Computed values

When Pb2P2O7 [P-1] is calculated with r2SCAN, the mean Bader charge (Pb) is 1.55 e, the mean Bader charge (P) is 3.85 e and the mean Bader charge (O) is -1.54 e.
When C15H10Br2O [P-1] is calculated with r2SCAN+rVV10, the mean Bader charge (C) is -0.01 e, the mean Bader charge (O) is -1.11 e and the mean Bader charge (Br) is -0.09 e.